DFT results

Rb2SnAs2 (Ibam) by r²SCAN+rVV10 → magnetization M 0.00 μB per atom
cubic RuPdP (No. 216) by r²SCAN → magnetization M 0.00 μB per atom
tetragonal LiZn2AlS4 (No. 111) by r²SCAN → magnetization M 0.00 μB per atom
Y3Ni2Ge3 (Cmcm) by r²SCAN → magnetization M 0.00 μB per atom
Sb2S3 (R-3m) by r²SCAN → magnetization M 0.00 μB per atom
ZnPt(CN)6 (Fm-3m) by r²SCAN+rVV10 → magnetization M 0.00 μB per atom
triclinic K4PdP2S8 (No. 2) by r²SCAN+rVV10 → magnetization M 0.00 μB per atom
CsTaSe3 (P63/mmc) by HSE → magnetization M 0.00 μB per atom
tetragonal Hf2Ga7 (No. 123) by GGA-PBE → magnetization M 0.00 μB per atom
rhombohedral GeAs (No. 160) by optB86b-vdW → magnetization M 0.00 μB per atom
rhombohedral Ni11P5 (No. 146) by r²SCAN → magnetization M 0.00 μB per atom
tetragonal TiTaCu2 (No. 123), on the lattice of TiTaRu2 by WC → magnetization M 0.10 μB per atom
cubic ZnBe3O4 (No. 215) by r²SCANh → magnetization M 0.00 μB per atom
monoclinic Mn6SiBC2 (No. 12) by r²SCAN → magnetization M 1.47 μB per atom
cubic AsTe (No. 225) by r²SCAN+rVV10 → magnetization M 0.00 μB per atom
rock-salt YS (Fm-3m) by r²SCAN → magnetization M 0.00 μB per atom
orthorhombic NOF (No. 62) by r²SCAN+D4 → magnetization M 0.00 μB per atom
monoclinic Hg2P3Cl (No. 15) by r²SCAN+rVV10 → magnetization M 0.00 μB per atom
hexagonal YRh3B2 (No. 191) by r²SCAN+rVV10 → magnetization M 0.00 μB per atom
monoclinic LiAgO2 (No. 12) by r²SCAN → magnetization M 0.00 μB per atom
rhombohedral MnRh2Al4 (No. 166) by r²SCAN → magnetization M 0.00 μB per atom
monoclinic Ti2Ni5Pt (No. 15) by r²SCAN → magnetization M 0.00 μB per atom
trigonal YGaI (No. 164) by r²SCAN+rVV10 → magnetization M 0.00 μB per atom
tetragonal Rb2FeAuF6 (No. 87) by r²SCAN+U → magnetization M 0.00 μB per atom